First-principles data

| compound | space group | functional | energy below which phonons contribute half of the electrical resistivity at 77 K [meV] |
|---|---|---|---|
| tetragonal LaPd4In2 intermetallic | I4/mmm, tetragonal | DFT-r2SCAN | 8.9 |
| hexagonal LuAgSn intermetallic | P-62m, hexagonal | PBEsol + SOC | 9.4 |
| orthorhombic zirconium aluminum oxide Zr3AlO | Cmcm, orthorhombic | DFT-r2SCAN | 17 |
| orthorhombic terbium nickel carbide TbNiC2 | Amm2, orthorhombic | DFT-r2SCAN | 9.5 |
| tetragonal hafnium cobalt silicide HfCo2Si2 | I4/mmm, tetragonal | DFT-r2SCAN | 14 |
| tetragonal lanthanum rhodium germanide LaRhGe3 | I4mm, tetragonal | DFT-r2SCAN | 13 |